DFT results

We ran PBEsol on TiHfCN (Cm, no. 8) and found that its unit-cell volume (24 atoms) is 258.1 Å³. When the lithium copper fluoride LiCuF5 (C2/c, no. 15) is calculated with r2SCAN, the unit-cell volume is 343.0 Å³, the number of atoms in the cell is 28 and the volume per atom is 12.25 Å³.